| Compound | Space group | Case | Functional | Remark | Result | expt. |
|---|---|---|---|---|---|---|
| YGeS₃ | P2₁/c | - | r2SCAN meta-GGA | - | zz component of the Y electric-field-gradient tensor in its principal axis system -6.44 ×10²¹ V/m²; Y quadrupolar asymmetry parameter ηQ 0.80; zz component of the Ge electric-field-gradient tensor in its principal axis system -6.65 ×10²¹ V/m²; Ge quadrupolar asymmetry parameter ηQ 0.32; magnitude of e²qQ/h at the Ge site 31.5 MHz; highest-frequency Ge NQR line 5.21 MHz | - |
| BaMo₂O₂(P₂O₇)₂ | P2₁/c | - | r²SCAN+U | - | energy above the convex hull 0.0 meV/atom; calculated density 3.85 g/cc | - |
| beryllium sulfide (100) [F-43m] on a strontium sulfide (100) [Fm-3m] substrate | - | - | r²SCAN+rVV10 with HSE06 band edges | - | valence band step from SrS to BeS 0.72 eV; conduction band step from SrS to BeS 1.38 eV | - |
| Mo₂Ru₇Co intermetallic | P3m1 | - | HSE06 hybrid DFT | - | magnetic moment per atom 0.20 μB per atom | - |
| YScNb₂Ge₂ (yttrium scandium niobium germanide) | P4mm | - | r2SCAN meta-GGA | - | volume magnetization μ0M 0.13 T; DOS spin polarization at EF 38 % | - |
| Sc₂WO₆ (scandium tungsten oxide) | P4₂/mnm | Mn substituting for Sc | r²SCAN with HSE06 band edges | further charges may be stable | (+3/+2) CTL above the VBM 0.39 eV; (+3/+2) CTL below the CBM 3.54 eV; (+2/+1) CTL above the VBM 0.48 eV; (+2/+1) CTL below the CBM 3.45 eV; (+1/0) CTL above the VBM 1.88 eV; (+1/0) CTL below the CBM 2.05 eV | - |
| Na₂Pt₃Ga intermetallic | R-3m | - | r2SCAN meta-GGA | - | average net Bader charge per Na atom 0.82 e; average net Bader charge per Pt atom -0.74 e; average net Bader charge per Ga atom 0.59 e | - |
| Ga2InPAs2 | P3m1 | - | GFN1-xTB (tight binding) | - | V/N 24.2 Å^3/atom | - |
| La₃Rh₂Zn₂Si₄ (lanthanum rhodium zinc silicide) | Immm | - | r2SCAN meta-GGA | - | Fermi-level density of states 0.51 per eV per atom | - |
| Mn₁₃Al₄Sb₂Si₂O₂₈ | C2/m | - | r²SCAN+U | - | energy above the convex hull 0.0 meV/atom; calculated density 4.56 g/cc; ΔHf (incl. SOC) -2.432 eV atom⁻¹ | - |
| AgZn₂AlO₄ (silver zinc aluminum oxide) | I-42m | T = 300 K | r2SCAN meta-GGA | - | 3rd-order/2nd-order force ratio in percent for thermal displacements with classical statistics 20; 4ph percentage of the scattering rate of heat-carrying modes 23; percentage contribution of tunneling to thermal conductivity 5 | - |
| germanium(II) sulfide | P4/nmm | conduction-band electrons | r²SCAN + spin-orbit coupling | The undoped crystal's own electrons and holes change the coefficient by 10 μV/K or more up to 10¹⁹ per cm³ at 900 K, and the second set's often at heavier doping and lower temperature too. Those values hang on the gap, and on giving electrons and holes the same relaxation time. r2SCAN usually makes a gap too narrow. HSE06 gives these bands a gap of 1.13 eV | thermoelectric power (TEP) at 600 K with doping of 1e+18 per cubic centimetre -680 uV/K; thermoelectric power (TEP) at 600 K with doping of 1e+19 per cubic centimetre -484 uV/K; thermoelectric power (TEP) at 600 K with doping of 1e+20 per cubic centimetre -299 uV/K; thermoelectric power (TEP) at 600 K with doping of 1e+21 per cubic centimetre -136 uV/K | - |
| Sr₂H₄SeS₃ | Cm | - | TASK | doubtful | CBM effective mass 0.75 m0 | - |
| KAgO | I4/mmm | Cd on Ag's site | r²SCAN with HSE06 band edges | - | (+1/0) CTL above the VBM 2.00 eV; (+1/0) CTL below the CBM 0.94 eV; (0/−1) CTL above the VBM 2.69 eV; (0/−1) CTL below the CBM 0.25 eV | - |
| CsCl-type iron monosilicide | - | (211) face, non-spin-polarized | r2SCAN meta-GGA | - | surface formation energy 2.32 J m-2 | - |
| HgZn4S2Te3 | R3m | - | MACE-MPA-0 (machine-learned potential) | - | elastic constant C44 15.39 GPa; ν (Hill average) 0.320; longitudinal wave velocity of the polycrystalline aggregate 3.431 km/s; transverse wave speed cT in a polycrystalline solid 1.767 km/s; ΘD (elastic) 196.1 K | - |
| scandium sesquiselenide | Fddd | T = 600 K | r2SCAN meta-GGA | - | lattice thermal conductivity 2.1 W/m·K; isotope-pure lattice thermal conductivity (LTC) 2.1 W/m·K; κL at 100 nm grain size 1.5 W/m·K; lattice thermal diffusivity (D_lat) 1.2 mm²/s; CV 1.68 MJ/(m³ K); specific-heat-weighted anharmonic phonon linewidth in percent of frequency 3.4 | - |
| BaAlGeF | P4/nmm | - | SG4 | - | frequency of the lowest Γ-point optical mode (negative values denote imaginary frequencies) 75.27 cm^-1 | - |
| rhombohedral Al4C3 | R-3m | - | rev-vdW-DF2 | - | formation energy from the elements -0.18 eV atom⁻¹ | formation enthalpy = -209 kJ/mol (298 K) |
| digallium pentatelluride | I4/m | - | the study of doping limits (r²SCAN, against HSE06's band edges) | - | CBM energy minus n-type Fermi-level pinning energy 0.38 eV; p-type Fermi level limit above Ev 0.14 eV; lesser of the p-type doping limit above EV and the n-type doping limit below EC 0.14 eV | - |
| PdIn₅ intermetallic | P4/mmm | - | PET-OMat-S (machine-learned potential) | - | elastic constant C44 10.63 GPa; ν (Hill average) 0.329; longitudinal wave velocity of the polycrystalline aggregate 2.643 km/s; transverse wave speed cT in a polycrystalline solid 1.334 km/s; ΘD (elastic) 148.7 K | - |
| amorphous Ta50La25Nb25 oxide | - | - | r²SCAN+rVV10 | a learned potential made the glass | mass density (ρ) 6.52 g/cc | - |
| BaVOF4 | Fdd2 | - | r²SCAN+U shifted to the HSE06 gap | - | static index of refraction (electronic only) 1.65; electronic dielectric constant 2.71; index of refraction n for 589 nm light 1.66; static electronic birefringence 0.099; birefringence at a wavelength of 589 nm 0.107; Abbe number 54 | - |
| Hf₂ZrPd₃ intermetallic | Cmmm | - | r2SCAN meta-GGA | - | PDOS(EF) of hafnium 5d orbitals per eV per atom of Hf 0.97; PDOS(EF) of zirconium 4d orbitals per eV per atom of Zr 1.70; PDOS(EF) of palladium 4d orbitals per eV per atom of Pd 0.27 | - |